Simulation summary

According to PBEsol+DMFT, V12SnAs3 (Fm-3) has an electronic heat capacity coefficient γ of 31.94 mJ/(mol K²).

At the PBEsol+DMFT level, MgFe2B2 (I4/mmm) (remark: not the ground state) shows an electronic heat capacity coefficient γ of 28.155 mJ/(mol K²).

According to PBEsol+DMFT, Rh4Fe (R-3m) (pressure: 8 GPa) has an electronic heat capacity coefficient γ of 39.280 mJ/(mol K²).

According to PBEsol+DMFT, Cd4Cu2S5O (C2/m) has an electronic heat capacity coefficient γ of 2.00 mJ/(mol K²).

According to PBEsol+DMFT, TaVSi2Sb2 (P4mm) has an electronic heat capacity coefficient γ of 4.242 mJ/(mol K²).

At the PBEsol+DMFT level, 211 MAX phase Ti2AlC shows an electronic heat capacity coefficient γ of 3.300 mJ/(mol K²). Experimentally, it has a Sommerfeld coefficient of 4.6 mJ/(mol K²) (MAX phase, low-temperature heat capacity).

According to PBEsol+DMFT, TiHfSSe3 (P3m1) has an electronic heat capacity coefficient γ of 0.882 mJ/(mol K²).

At the PBEsol+DMFT level, Y2Ni2Si (Immm) shows an electronic heat capacity coefficient γ of 9.520 mJ/(mol K²).

At the PBEsol+DMFT level, Zr2IrCo (R-3m) (+2.25% shear strain between [110] and [001]) shows an electronic heat capacity coefficient γ of 17.492 mJ/(mol K²).

At the PBEsol+DMFT level, SrRh2O6 (P-31m) shows an electronic heat capacity coefficient γ of 22.284 mJ/(mol K²).

At the PBEsol+DMFT level, Ti2SnAsTe2 (P-4m2) shows an electronic heat capacity coefficient γ of 8.508 mJ/(mol K²).

At the PBEsol+DMFT level, Hf3Cr2C2N3 (R3m) (at the lattice parameters of Ti3Cr2C2N3) shows an electronic heat capacity coefficient γ of 53.81 mJ/(mol K²).

At the PBEsol+DMFT level, TaRh2 (Cmmm) shows an electronic heat capacity coefficient γ of 3.306 mJ/(mol K²).

According to PBEsol+DMFT, MAX-phase Nb2GaC ([11-20] axis strained uniaxially by +0.8%) has an electronic heat capacity coefficient γ of 4.568 mJ/(mol K²).

According to PBEsol+DMFT, the Pd2NiSb6(10-10) surface (P-31m) (5.7-Å-thick slab) has an electronic heat capacity coefficient γ of 8.712 mJ/(mol K²).

At the PBEsol+DMFT level, TaWCo6 (Pmm2) (biaxially strained by -1% in the (001) plane) shows an electronic heat capacity coefficient γ of 44.856 mJ/(mol K²).